{"formula": "sodium hydroselenide", "sg": "R3m, No. 160", "xc": "HSE06 hybrid DFT", "unit cell volume (hexagonal axes, Z = 3) [Å³]": 177.2}
{"formula": "Li₂Fe₂B₂O₇", "sg": "P-31c, No. 163", "xc": "PBE+U", "unit cell volume [Å³]": 302.6, "number of formula units Z": 2, "volume per atom [Å³]": 11.64}
{"formula": "Cu₅O₂(AsO₄)₂", "sg": "P-1, No. 2", "xc": "r2SCAN+U", "unit cell volume [Å³]": 196.5, "number of atoms in the cell": 17}
{"formula": "CuAl5Se8", "sg": "F-43m", "xc": "DFT-LDA", "unit cell volume (Z = 4) [Å³]": 1130, "volume per atom [Å³]": 20.19}
{"formula": "Li₈Sr intermetallic", "sg": "I4/mmm, No. 139", "xc": "r2SCAN meta-GGA", "unit cell volume (Z = 2) [Å³]": 461.5}
{"formula": "Pd2Al3Sn", "sg": "Pn-3m", "xc": "r2SCAN meta-GGA", "unit cell volume (12 atoms) [Å³]": 220.6}
{"formula": "KV4O10", "sg": "Cmcm", "xc": "DFT-LDA", "unit cell volume (60 atoms) [Å³]": 744.6}
{"formula": "tin mercury selenide SnHgSe₂", "sg": "P-6m2, No. 187", "xc": "PBE+D3(BJ)", "unit cell volume (Z = 2) [Å³]": 262.5}
{"formula": "yttrium ruthenium aluminum boride Y₂Ru₆Al₃B", "sg": "P-6m2, No. 187", "xc": "r2SCAN meta-GGA", "unit cell volume (Z = 1) [Å³]": 192.0}
{"formula": "silver copper fluoride Ag₂CuF₅", "sg": "Pbam, No. 55", "xc": "r2SCAN meta-GGA", "unit cell volume (Z = 2) [Å³]": 196.0, "volume per atom [Å³]": 12.25}
{"formula": "Au2AgIn", "sg": "Pmm2", "xc": "PBE+D4", "unit cell volume [Å³]": 73.27, "number of atoms in the cell": 4}
{"formula": "Ba₆La₂Al₃IrO₁₅", "sg": "Cmc2₁, No. 36", "xc": "r2SCAN meta-GGA", "unit cell volume (Z = 4) [Å³]": 1698, "volume per atom [Å³]": 15.72}